Simulation summary

1. La3Te4 (space group I-43d, No. 220): r2SCAN+rVV10 wavelength of the dip in reflectivity 460 nm, reflectance at the dip 33 %
2. RhNiFe6 (space group Cmmm, No. 65): r2SCAN wavelength of the dip in reflectivity 390 nm, reflectance at the dip 53 %
3. La6Ir3Au2 (space group C2/m): r2SCAN wavelength of the dip in reflectivity 470 nm, reflectance at the dip 33 %
4. Bi3Ca9N2 (space group P-3m1, No. 164): r2SCAN+rVV10 wavelength of the dip in reflectivity 610 nm, reflectance at the dip 17 %
5. In2Pt2Ba (space group I4/mmm, No. 139): r2SCAN wavelength of the dip in reflectivity 480 nm, reflectance at the dip 37 %
6. InAuTi (space group P63/mmc, No. 194): r2SCAN wavelength of the dip in reflectivity 540 nm, reflectance at the dip 43 %
7. Sn3ZnPd4Y2 (space group P-4m2, No. 115): r2SCAN wavelength of the dip in reflectivity 410 nm, reflectance at the dip 34 %
8. Rb2Te2Se3 (space group C2/m, No. 12): r2SCAN+rVV10 wavelength of the dip in reflectivity 390 nm, reflectance at the dip 15 %
9. Zr2RhGa2 (space group P4/mbm): r2SCAN wavelength of the dip in reflectivity 660 nm, reflectance at the dip 48 %
10. Co2LaSiP (space group I4mm, No. 107): r2SCAN wavelength of the dip in reflectivity 490 nm, reflectance at the dip 36 %
11. MoTi2Si2 (space group P4/mbm, No. 127): r2SCAN wavelength of the dip in reflectivity 660 nm, reflectance at the dip 50 %
12. Y5GaTe4 (space group I4/m): r2SCAN+rVV10 wavelength of the dip in reflectivity 400 nm, reflectance at the dip 26 %
13. In5ZnLa6 (space group Cmmm, No. 65): r2SCAN wavelength of the dip in reflectivity 650 nm, reflectance at the dip 56 %
14. Zn2CaSi2 (space group P4/nmm, No. 129): r2SCAN wavelength of the dip in reflectivity 740 nm, reflectance at the dip 40 %
15. SnRhRuY (space group F-43m, No. 216): r2SCAN wavelength of the dip in reflectivity 570 nm, reflectance at the dip 41 %
16. Au2PtFe (space group P4mm, No. 99): r2SCAN wavelength of the dip in reflectivity 440 nm, reflectance at the dip 54 %